DFT results

compound & symmetry & system & method & result \\
\hline
wurtzite GaN & P63mc, hexagonal & germanium on the gallium site adjacent to indium on the gallium site & r2SCAN meta-GGA & binding energy (positive if they attract) (Ge_Ga(+1) + In_Ga(0) → Ge_Ga–In_Ga(+1)) 0.04 eV \\
2H-MoS2 & - & carbon on the sulfur site adjacent to chlorine on the sulfur site & HSE06 hybrid DFT & binding energy (positive if they attract) (Fermi level at the valence band's top) 0.10 eV; binding energy (positive if they attract) (Fermi level at mid-gap) 0.66 eV; binding energy (positive if they attract) (Fermi level at the conduction band's bottom) 0.80 eV; binding energy (positive if they attract) (between neutral defects) 0.92 eV \\